Formula & Space group & System & Theory & Result & measured \\
\hline
Ta4CuGe & P4/mcc & - & r2SCAN meta-GGA & calculated band gap with SOC 0.00 eV & - \\
TlKPo2 & No. 140 & - & HSE06 hybrid DFT & calculated band gap with SOC 0.00 eV & - \\
CuPtRh2 & No. 160 & - & r2SCAN meta-GGA & calculated band gap with SOC 0.00 eV & - \\
Hf2RhIr & Cmcm & - & r2SCAN meta-GGA & calculated band gap with SOC 0.00 eV & - \\
Hf4SnC2Bi & No. 187 & - & r2SCAN meta-GGA & calculated band gap with SOC 0.00 eV & - \\
Ir2Rh4Ti7B8 & No. 6 & - & r2SCAN meta-GGA & calculated band gap with SOC 0.00 eV & - \\
Bi2AsTe & No. 166 & - & r2SCAN+rVV10 & calculated band gap with SOC 0.00 eV & - \\
InFrTe & No. 63 & - & HSE06 hybrid DFT & calculated band gap with SOC 0.00 eV & - \\
WNb14Zr & No. 65 & - & r2SCAN meta-GGA & calculated band gap with SOC 0.00 eV & - \\
CuPtNi & No. 129 & - & r2SCAN meta-GGA & calculated band gap with SOC 0.00 eV & - \\
Pb23CaO24 & No. 38 & - & HSE06+D3 & calculated band gap with SOC 1.81 eV; theoretical density 9.43 g/cm³; energy relative to competing phases 23 meV per atom & - \\
Fe9Hf2Sc & No. 166 & - & r2SCAN meta-GGA & calculated band gap with SOC 0.00 eV & - \\
Ga3Au4CuY2 & No. 115 & - & r2SCAN meta-GGA & calculated band gap with SOC 0.00 eV & - \\
Bi7TlO8Cl8 & No. 99 & - & HSE06+D3 & calculated band gap with SOC 2.71 eV; theoretical density 8.00 g/cm³; energy relative to competing phases 24 meV per atom & - \\
AuYTe2 & No. 38 & - & HSE06 hybrid DFT & calculated band gap with SOC 0.00 eV & - \\
Ti16Ba6Li2O39 & No. 12 & - & r2SCANh & calculated band gap with SOC 3.77 eV; theoretical density 4.67 g/cm³; energy relative to competing phases 7 meV per atom & - \\
Li4Y3ScTe8 & R-3m & - & r2SCAN+rVV10 & calculated band gap with SOC 0.83 eV & - \\
Ba0.35Ca0.65MoO4 & No. 88 & substitutionally disordered alloy & HSE06 hybrid DFT & calculated band gap with SOC 5.08 eV; calculated band-gap bowing 0.23 eV & - \\
Sb2S0.312Se2.688 & No. 62 & substitutionally disordered alloy & HSE06 hybrid DFT & calculated band gap with SOC 1.47 eV; calculated E_g (direct) 1.67 eV; calculated band-gap bowing 0.16 eV & - \\
Bi4Rh6Mg & No. 187 & - & r2SCAN meta-GGA & calculated band gap with SOC 0.00 eV & - \\
YbSeO4 & No. 63 & - & r2SCAN meta-GGA & calculated band gap with SOC 0.00 eV & - \\
Pt2SrSb2 & No. 139 & - & HSE06 hybrid DFT & calculated band gap with SOC 0.00 eV & Pt2SrSb2 (phase not stated): band gap = 0 eV (a metal, no gap) \\
IrTlOCl4 & No. 12 & - & HSE06 hybrid DFT & calculated band gap with SOC 0.00 eV & - \\
WNb3B4 & No. 6 & - & r2SCAN meta-GGA & calculated band gap with SOC 0.00 eV & - \\